Calculated properties

With r²SCAN, we obtain for SrAu2Zn6 (P4/mmm) a (ρλ)_max (worst transport axis) of 20.8 ×10⁻¹⁶ Ω m².
With r²SCAN, we obtain for Ag5F (Cm) a (ρλ)_max (worst transport axis) of 24.1 ×10⁻¹⁶ Ω m².
With r²SCAN, we obtain for Sc2MnPdC (P4/mmm) a (ρλ)_max (worst transport axis) of 20.3 ×10⁻¹⁶ Ω m².
With r²SCAN, we obtain for Rh2SnAs (P2_1/m) a (ρλ)_max (worst transport axis) of 56.8 ×10⁻¹⁶ Ω m².
With r²SCAN, we obtain for RhCu5Au2 (I4/mmm) a (ρλ)_max (worst transport axis) of 20.4 ×10⁻¹⁶ Ω m².
Calculations on Mg8RhSn2 (Immm) with r²SCAN yield a (ρλ)_max (worst transport axis) of 25.7 ×10⁻¹⁶ Ω m².
With r²SCAN, we obtain for Ti5RhPt4 (P4/mmm) a (ρλ)_max (worst transport axis) of 13.7 ×10⁻¹⁶ Ω m².
With r2SCAN+rVV10, we obtain for Y2NiTe (R3m) a (ρλ)_max (worst transport axis) of 48.7 ×10⁻¹⁶ Ω m².
With r²SCAN, we obtain for SmMn4Co8 (I4/mmm) a (ρλ)_max (worst transport axis) of 23.7 ×10⁻¹⁶ Ω m² and a spin polarization of the current of 70 %.
With r²SCAN, we obtain for Ni5Zn6 (Immm) a (ρλ)_max (worst transport axis) of 14.3 ×10⁻¹⁶ Ω m².
With r²SCAN, we obtain for Hf2Mn3Al (R-3m) a (ρλ)_max (worst transport axis) of 24.4 ×10⁻¹⁶ Ω m².
With r²SCAN, we obtain for RhCu (R-3m) a (ρλ)_max (worst transport axis) of 6.17 ×10⁻¹⁶ Ω m² and a spin polarization of the current of 6 %.
With r²SCAN, we obtain for ZrCoZn11 (C2/m) a (ρλ)_max (worst transport axis) of 22.4 ×10⁻¹⁶ Ω m² and a spin polarization of the current of 42 %.
Calculations on LaTiPO (P4/nmm) with r²SCAN yield a (ρλ)_max (worst transport axis) of 687 ×10⁻¹⁶ Ω m².
Calculations on Y2IrTe (R3m) with r2SCAN+rVV10 yield a (ρλ)_max (worst transport axis) of 32.4 ×10⁻¹⁶ Ω m².
Calculations on SrAu3Zn (I4mm) with r²SCAN yield a (ρλ)_max (worst transport axis) of 20.5 ×10⁻¹⁶ Ω m².
With r²SCAN, we obtain for Ba2Pd6GeB (R-3m) a (ρλ)_max (worst transport axis) of 28.8 ×10⁻¹⁶ Ω m².
Calculations on Ti4Zn5 (I4/mmm) with r²SCAN yield a (ρλ)_max (worst transport axis) of 35.3 ×10⁻¹⁶ Ω m².
With r²SCAN, we obtain for Y2Pd3Si2 (C2/m) a (ρλ)_max (worst transport axis) of 40.3 ×10⁻¹⁶ Ω m².
With r²SCAN, we obtain for Sc5Co4In (P4/mmm) a (ρλ)_max (worst transport axis) of 37.0 ×10⁻¹⁶ Ω m² and a spin polarization of the current of 72 %.
With r²SCAN, we obtain for La2Pd5Zn (I4mm) a (ρλ)_max (worst transport axis) of 30.6 ×10⁻¹⁶ Ω m².
Calculations on LiAcPt2Si2 (P-3m1) with r²SCAN yield a (ρλ)_max (worst transport axis) of 17.5 ×10⁻¹⁶ Ω m².
Calculations on DyRuB2 (Pnma) with r²SCAN yield a (ρλ)_max (worst transport axis) of 22.7 ×10⁻¹⁶ Ω m².
With r2SCAN+rVV10, we obtain for Ba4AgZn (P4/mmm) a (ρλ)_max (worst transport axis) of 47.8 ×10⁻¹⁶ Ω m² and a spin polarization of the current of 2 %.
With r²SCAN, we obtain for Sc4Cd3Al (P4/mmm) a (ρλ)_max (worst transport axis) of 27.5 ×10⁻¹⁶ Ω m².
Calculations on Tm5Co4Si14 (P2_1/c) with r²SCAN yield a (ρλ)_max (worst transport axis) of 126 ×10⁻¹⁶ Ω m² and a spin polarization of the current of 21 %.
With r²SCAN, we obtain for EuPd2(SO4)4 (C2/m) a (ρλ)_max (worst transport axis) of 695 ×10⁻¹⁶ Ω m² and a spin polarization of the current of 100 %.
With r2SCAN+rVV10, we obtain for MnNbTe5 (P21/m) a (ρλ)_max (worst transport axis) of 109 ×10⁻¹⁶ Ω m² and a spin polarization of the current of 21 %.
Calculations on CaPd2Al3 (Cmcm) with r²SCAN yield a (ρλ)_max (worst transport axis) of 20.1 ×10⁻¹⁶ Ω m².
With r²SCAN, we obtain for La8Cu2Zn (C2/m) a (ρλ)_max (worst transport axis) of 23.7 ×10⁻¹⁶ Ω m².
With r²SCAN, we obtain for Pd13In3 (Amm2) a (ρλ)_max (worst transport axis) of 14.4 ×10⁻¹⁶ Ω m².
With r²SCAN, we obtain for Ca2Pd12As7 (P-3) a (ρλ)_max (worst transport axis) of 25.7 ×10⁻¹⁶ Ω m².